DFT results

With DFT-r2SCAN, we obtain for Y3SbS2 (P-3m1, no. 164) a N(EF) including spin-orbit coupling of 0.34 per eV per atom.
Calculations on MoBr6 (R-3) (at 4 GPa) with DFT (LDA) (remark: without LO-TO splitting) yield an ω_max(Γ) of 247 cm-1.
With r2SCAN+U+rVV10, we obtain for K2InVCl6 (P-1, no. 2) a spacing between the uppermost valence band and the next one of like spin of 0.15 eV.
With r2SCAN+rVV10, we obtain for C15H10F2O (P-1, no. 2) a convex hull distance ΔE_hull of 247 meV/atom, an atomisation energy per atom of 5.32 eV/atom and a density ρ of 1.50 g/cm3.
With DFT-HSE06, we obtain for a Sn_Bi center (site 1 of 2) in Bi3InTe6 (Cmc2_1, no. 36) (on 1 of 12 sublattice sites) a calculated largest Eg near the Fermi energy of 0.557 eV and a calculated energy gap between occupied and unoccupied states of 0.000 eV.
With DFT-r2SCAN, we obtain for MgLaNi2Sb2 (P-3m1) (on the lattice of MgLaNi2As2) a DOS within ~0.2 eV of EF of 0.456 states/eV per atom.
Calculations on AcInPuO6 (P-31c) with r2SCAN shifted to the HSE06 gap yield a long-wavelength refractive index of 2.04, an ε∞ of 4.18, a n(589 nm) of 2.12, a static electronic birefringence of 0.110, a birefringence at 589 nm of 0.142 and a photon energy at which the direct absorption coefficient reaches 1 μm⁻¹ of 2.71 eV.
With DFT-r2SCAN, we obtain for HoMnGe (Pnma, no. 62) an ε′(633 nm) of 4.5 and an absorptive part ε2 of the complex permittivity for 633 nm light of 14.
With DFT-r2SCAN, we obtain for HfZrNb2Ge2 (I4mm) a volume per atom of 18.4 Å³ per atom.
With r2SCAN+U, we obtain for Li4PuO5 (I4/m, no. 87) a Pu spin moment magnitude (with SOC) of 1.79 μ_B.
Calculations on HfWC2 (R3m, no. 160) with DFT-r2SCAN yield a volume per atom of 11.4 Å³ per atom.
Calculations on C8H20Ga2O2 (P-1, no. 2) with r2SCAN+rVV10 shifted to the HSE06 gap yield a long-wavelength refractive index of 1.58, an ε∞ of 2.51, a n(589 nm) of 1.60, a static electronic birefringence of 0.051, a birefringence at 589 nm of 0.056 and a Vd of 51.
Calculations on Cs2InF5 (P4/mmm, no. 123) with SevenNet-0 (machine-learned potential) yield a volume per atom of 25.1 Å³ per atom.
With r2SCAN+SOC, we obtain for electrons in montroydite (HgO) (Pnma) a Seebeck coefficient α for a doping density of 1e+18/cm³ at 300 K of -604 μV/K, a Seebeck coefficient α for a doping density of 1e+19/cm³ at 300 K of -406 μV/K, a Seebeck coefficient α for a doping density of 1e+20/cm³ at 300 K of -211 μV/K and a Seebeck coefficient α for a doping density of 1e+21/cm³ at 300 K of -45 μV/K.
Calculations on the (10-10) MgSc2SnO6 surface (P-3m1, no. 164) (d_slab = 11.6 Å) with HSEsol yield a calculated Eg (direct) of 2.823 eV.
With DFT-r2SCAN, we obtain for Ca3Mg2Pt3In (Amm2, no. 38) an elastic shear modulus of 31.2 GPa, a Young's modulus of 81.9 GPa, a Poisson coefficient of 0.31, a density ρ of 7.34 g/cm3, a bulk modulus (K) of 72.5 GPa and an elastic anisotropy index Aᵁ of 0.39.
With r2SCAN+U, we obtain for NiRu(BO3)2 (R-3) an elastic shear modulus of 88 GPa and a Young's modulus of 228 GPa.
Calculations on the (001) surface of FeZn13 (C2/m) (ending in Zn over 2 Zn and, on the other side, ending in Zn over Zn) with DFT-r2SCAN yield an averaged surface energy E_surf of 1.15 J/m^2 and an azimuthally averaged mean surface stress (tensile > 0) of 1.6 N/m.
With DFT-r2SCAN, we obtain for Li2(SH)(SeH) (Pmc21) a formation energy of -0.80 eV/atom.
With r2SCAN with HSE06 band edges, we obtain for a C_O center in Hf2ON2 (P1, no. 1) (Wyck. 1a, frac. coords. 0.22 0.74 0.21, most defect-favoring growth limit) (remark: further charges may be stable) a defect formation energy with EF halfway between the VBM and CBM of 3.47 eV.
Calculations on AlRhH6 (R-3m, no. 166) with MS0 yield a calculated band gap of 0.00 eV.
Calculations on Cu2MoSe4 (I-42m) with r2SCAN+rVV10 yield an energy offset between the first and second valence bands of 0.00 eV.
With DFT-r2SCAN, we obtain for non-crystalline Al18Nb23Ta59 (remark: a learned potential made the glass; some cells are partly ordered; this method failed its lab check) a total thermal conductivity (T = 100 K) of 2.02 W/mK, a total thermal conductivity (T = 150 K) of 2.89 W/mK, a total thermal conductivity (T = 200 K) of 3.74 W/mK, a total thermal conductivity (T = 250 K) of 4.59 W/mK, a total thermal conductivity (T = 400 K) of 7.14 W/mK and a total thermal conductivity (T = 500 K) of 8.84 W/mK.
With DFT (LDA), we obtain for MgTiHgGa (Pmmm, no. 47) a formation energy of -0.31 eV/atom.